Simulation summary

compound  symmetry  method  rms displacement along one axis (Be, 0 K) [pm]  rms displacement along one axis (Be, 300 K) [pm]  rms displacement along one axis (O, 0 K) [pm]  rms displacement along one axis (O, 300 K) [pm]  rms displacement along one axis (Ge, 0 K) [pm]  rms displacement along one axis (Ge, 300 K) [pm]
Pr2Be2GeO7  P-421m  r2SCAN meta-GGA  5.9  7.4  5.4  7.6  3.3  5.8